Calculated properties

Cr2SnTeO8 (Cmmm, #65) | r²SCAN+U | number of electrons in occupied 3d states per Cr atom 4.0 | barycentre of the filled part of the Cr 3d band referenced to the valence band edge Ev -2.40 eV | number of electrons in occupied 5s states per Sn atom 0.6 | barycentre of the filled part of the Sn 5s band referenced to the valence band edge Ev -7.61 eV | number of electrons in occupied 5p states per Sn atom 0.9 | barycentre of the filled part of the Sn 5p band referenced to the valence band edge Ev -5.16 eV
Ba3Nb4O12 (Im-3m) | DFT-r2SCAN | number of electrons in occupied 5p states per Ba atom 5.9 | centre of gravity of the occupied Ba 5p states with respect to the Fermi energy -13.15 eV | number of electrons in occupied 4d states per Nb atom 2.7 | centre of gravity of the occupied Nb 4d states with respect to the Fermi energy -5.60 eV | number of electrons in occupied 2p states per O atom 4.9 | centre of gravity of the occupied O 2p states with respect to the Fermi energy -5.07 eV
Pd6Au5Ga (Immm, #71) | DFT-r2SCAN | number of electrons in occupied 4p states per Ga atom 2.0 | centre of gravity of the occupied Ga 4p states with respect to the Fermi energy -3.97 eV
KGd2CuSe4 (Cmcm) | r²SCAN+rVV10 | number of electrons in occupied 3p states per K atom 6.0 | barycentre of the filled part of the K 3p band referenced to the valence band edge Ev -13.69 eV | number of electrons in occupied 5d states per Gd atom 1.9 | number of electrons in occupied 4f states per Gd atom 7.1 | barycentre of the filled part of the Gd 4f band referenced to the valence band edge Ev -5.12 eV | number of electrons in occupied 3d states per Cu atom 9.7
Ti3Si (Cmcm) | DFT-r2SCAN | number of electrons in occupied 3d states per Ti atom 3.0 | centre of gravity of the occupied Ti 3d states with respect to the Fermi energy -1.44 eV | number of electrons in occupied 3p states per Si atom 3.3 | centre of gravity of the occupied Si 3p states with respect to the Fermi energy -3.31 eV
Y2CuGa2 (C2/m, #12) | DFT-r2SCAN | number of electrons in occupied 4d states per Y atom 2.0 | centre of gravity of the occupied Y 4d states with respect to the Fermi energy -1.97 eV | number of electrons in occupied 3d states per Cu atom 9.7 | centre of gravity of the occupied Cu 3d states with respect to the Fermi energy -3.19 eV | number of electrons in occupied 4s states per Ga atom 1.2 | centre of gravity of the occupied Ga 4s states with respect to the Fermi energy -6.37 eV
Sn(SCN)2 (P-1) | r²SCAN+rVV10 | number of electrons in occupied 2p states per N atom 3.7 | barycentre of the filled part of the N 2p band referenced to the valence band edge Ev -4.34 eV | number of electrons in occupied 3p states per S atom 4.2 | barycentre of the filled part of the S 3p band referenced to the valence band edge Ev -2.85 eV
Sm-211 (BaSm2CuO5) | r²SCAN+U | number of electrons in occupied 2p states per O atom 5.0 | barycentre of the filled part of the O 2p band referenced to the valence band edge Ev -1.81 eV